Computed values

- Br2CsF11 (I4/mcm, no. 140): r²SCAN mean Bader basin volume (Cs) 36.6 Å³, mean Bader basin volume (Br) 9.4 Å³, mean Bader basin volume (F) 16.3 Å³
- YMgRh2 (P4/mmm): r²SCAN permittivity at 633 nm (ε1) -3.9, permittivity at 633 nm (ε2) 18